Simulation summary

Task: estimate the HSE06+BSE result for 2H-BaNiO3 (P63/mmc, #194) (+2% biaxial strain in the (11-20) plane).
Answer: photon energy of the first optically allowed exciton resonance 2.707 eV

Q: What does r2SCAN+U+rVV10 give for the silver vanadium chloride Ag2VCl5 (Imm2, #44)?
A: The convex hull distance ΔE_hull is 98 meV/atom and the D_calc is 3.88 g/cc.

Q: What does r2SCAN give for GaO (Imm2)?
A: The shear elastic modulus is 44 GPa and the Young modulus is 110 GPa.

Q: What does HSE06 give for PdTeI (P42/mmc, #131)?
A: The density of electronic states g(E) within roughly 0.4 eV on either side of the Fermi level is 0.263 states/eV per atom.

Q: What does HSE06 give for Hg7O3Cl2 (Pbcm, #57) (-1% biaxial strain in the (001) plane)?
A: The longest O–neighbour distance in the first coordination sphere is 2.349 angstrom and the lattice strain perpendicular to the (001) planes is 1.642 %.

Task: estimate the r2SCAN+rVV10 result for the platinum bismuth telluride Pt2Bi2Te (P21/m, #11).
Answer: mean atoms-in-molecules (AIM) charge on Pt -0.70 e, mean atoms-in-molecules (AIM) charge on Bi 0.66 e and mean atoms-in-molecules (AIM) charge on Te 0.07 e

Task: estimate the PBEsol result for the barium strontium bismuth fluoride BaSrBiF (P4/nmm, #129).
Answer: softest optical mode frequency at q = 0 (negative if unstable) 32.61 1/cm

Q: What does r2SCAN+rVV10 give for Sr3SbN (P63/mmc, #194)?
A: The compression modulus is 44 GPa.

Q: What does r2SCAN give for Ti2GeSi3 (C2221, #20)?
A: The average linear thermal expansion coefficient at room temperature is 10.4 ×10⁻⁶ K⁻¹, the mean coefficient of linear thermal expansion from 300 to 1000 K is 11.4 ×10⁻⁶ K⁻¹, the direction-averaged linear thermal expansivity at room temperature from a full quasi-harmonic calculation is 10.9 ×10⁻⁶ K⁻¹, the electronic contribution to the CTE is 0.1 ×10⁻⁶ K⁻¹, the average Gruneisen parameter at room temperature is 1.67 and the thermal pressure slope αV·KT at room temperature is 4.2 MPa/K.

Task: estimate the r2SCAN with HSE06 band edges result for Nd at the K position in rock-salt KH (in equilibrium with the phases into which the crystal would decompose).
Answer: defect formation energy of the +2 charge state for EF at the valence band edge -3.76 eV, defect formation energy of the +1 charge state for EF at the valence band edge -1.34 eV, defect formation energy of the 0 charge state for EF at the valence band edge 2.15 eV and defect formation energy of the -1 charge state for EF at the valence band edge 6.53 eV

Q: What does r2SCAN give for intermetallic Sc6PtGa2 (Immm, #71)?
A: The Fermi-level DOS including spin-orbit effects is 0.61 per eV per atom.

Q: What does r2SCAN give for the barium bismuth oxide Ba2Bi2O7 (Imma, #74)?
A: The atomic volume is 16.4 Å^3/atom.